First-principles data

At the r2SCAN+rVV10 level, OsBr$_{5}$Cl (P$\bar{1}$) shows a computed E$_{g}$^dir of 0.31 eV and a computed E$_{g}$ (with SOC) of 0.10 eV.